Computed values

When Pd1 Sn1 in P6/mmm, no. 191 is calculated with MACE-MPA-0 (machine-learned potential), the energy of formation is -0.44 eV/atom.
When VCoCuGa in F-43m is calculated with r2SCAN, the distance to the next valence band of its spin is 0.46 eV.
We ran r2SCAN on In1 Pt1 Sr1 in Pnma, no. 62 and found that its bulk modulus is 70 GPa.
When N on O's site next to interstitial H in cubic Y2O3 in Ia-3 is calculated with r2SCAN, the metastable transition level above valence band (+3/+2) is 0.45 eV, the metastable transition level above valence band (+2/+1) is 0.34 eV, the metastable transition level above valence band (+1/0) is 0.45 eV, the metastable transition level above valence band (0/-1) is 4.64 eV and the metastable transition level above valence band (-1/-2) is 2.79 eV.
We ran r2SCAN on Co1 Ge2 Hf1 in Pbam, no. 55 and found that its shear modulus is 89 GPa and its Young's modulus is 222 GPa.
We ran rev-vdW-DF2 on SiICl2 in P21/c and found that its net moment is 0.00 μB/atom.
When Sr4CaAu2O8 in I4/mmm is calculated with HSE06, the calculated least direct gap is 2.83 eV, the calculated band gap with spin-orbit coupling is 2.84 eV and the calculated least direct gap with spin-orbit coupling is 2.84 eV.
When Ca1 Ge1 O8 P2 in C2/c, no. 15 is calculated with r2SCAN, the quadrupole coupling size (Ge) is 25.7 MHz, the highest NQR line (Ge) is 4.17 MHz, the field gradient Vzz (P) is -3.12 ×10²¹ V/m² and the field gradient's asymmetry (P) is 0.13.
We ran r2SCAN on Au1 Cu3 in P6₃/mmc, no. 194 and found that its reflectance (450 nm) is 59 %, its reflectance (550 nm) is 67 %, its reflectance (633 nm) is 69 % and its reflectance (650 nm) is 69 %.
We ran r2SCAN+rVV10 on C12H22O6Zn in P-1 and found that its hole mass (at 21° from [1−11]) is 7.6 m_e, its hole mass (at 17° from [10−1]) is 21 m_e and its hole mass (at 9° from b) is 44 m_e.
When a chlorine vacancy in perchloronaphthalene in P2₁/c, no. 14 (4e site (0.25, 0.57, 0.26)) is calculated with r2SCAN+rVV10 with HSE06 band edges, the zero phonon line (hole capture at charge -1) is 2.22 eV, the relaxation energy (hole capture at charge -1) is 0.37 eV, the mean phonon energy (hole capture at charge -1) is 96 meV, the classical barrier to nonradiative capture (hole capture at charge -1) is 2.31 eV, the emission peak if radiative (hole capture at charge -1) is 1.85 eV and the emission width at 300 K (hole capture at charge -1) is 0.46 eV.
When Ag3 As1 Se3 in C2/c, no. 15 is calculated with r2SCAN with spin–orbit coupling, the r2SCAN gap with the coupling is 1.47 eV.